First-principles data

[DFT (r2SCAN)] La4CoPd3 in Pmm2: nearest neighbours (La–Co) = 2.83 Å, nearest neighbours (Pd–Pd) = 2.97 Å, nearest neighbours (Co–Pd) = 3.02 Å, nearest neighbours (La–Pd) = 3.06 Å
[DFT (r2SCAN)] Al5S8 in F-43m: nearest neighbours (Al–S) = 2.29 Å